First-principles data

RbNaSe2O7 (space group P-1) was studied in r²SCAN, where its cell volume (Z = 2) equals 351.3 Å³. CuYGeS4 (space group I-4) was studied in LDA, where its cell volume (14 atoms) equals 272.7 Å³. Within PBEsol, ZrTiPd2Si4 (space group Pm) is found to have a cell volume of 121.7 Å³ and a number of formula units Z of 1. Within r²SCAN, In2CuAsS2 (space group I-4m2) is found to have a cell volume (12 atoms) of 282.5 Å³. Within PBEsol, Ga3Au4Sb (space group I4/mmm) is found to have a cell volume of 316.9 Å³ and a number of formula units Z of 2. CdMgTe2 (space group I-42d) was studied in r2SCAN+D3(BJ)-ATM, where its cell volume equals 543.9 Å³, its number of formula units Z equals 4 and its volume per atom equals 33.99 Å³. Within PBE, B6N3AsP2 (space group P31m) is found to have a cell volume of 110.2 Å³ and a number of formula units Z of 1. Co2Fe3 (space group P-3m1) was studied in MEAM (force field), where its cell volume (Z = 1) equals 65.18 Å³. Within r²SCAN, Fe3V (space group Fmmm) (remark: doubtful) is found to have a cell volume (Z = 4) of 194.9 Å³ and a volume per atom of 12.18 Å³. Within r2SCAN+rVV10, PtOF2 (space group C2/m) is found to have a cell volume (Z = 4) of 193.3 Å³. Ga2IrRuCa (space group P4/nmm) was studied in r²SCAN, where its cell volume (Z = 2) equals 180.6 Å³. Within PBE, CaVPt (space group Pbcm) is found to have a cell volume of 250.0 Å³ and a number of formula units Z of 4.